Simulation summary

Crystal; Space group; Case; Theory; RPBE formation energy with respect to the mixture of competing phases [meV per atom]
Bi5Ir2O12; C2/m; compare: mixture; RPBE against the same mixture relaxed again; 11